Computed values

1. orthorhombic ScTi₃O₆ (space group Cmmm, orthorhombic): r2SCAN+U density 4.10 g/cm³, energy relative to competing phases 21 meV atom⁻¹
2. cubic MgZrRhCu (space group F-43m, cubic): r2SCAN density 7.198 g/cm³, mean nearest-neighbour (NN) spacing 2.764 Å, lattice parameter a 6.384 Å, average distance from the Cu site to its 8 nearest neighbors 2.764 Å
3. trigonal Cd₄SnSiO₈ (space group P3m1, trigonal): HSE06 density 6.013 g/cm³, mean nearest-neighbour (NN) spacing 1.932 Å, lattice parameter a 6.553 Å, lattice constant c 5.380 Å, average distance from the Cd site to the atoms in its nearest-neighbour shell 2.327 Å
4. orthorhombic Ca₂CoO₄ (space group Pnma, orthorhombic): r2SCAN density 3.47 g/cm³, cohesive energy 5.20 eV atom⁻¹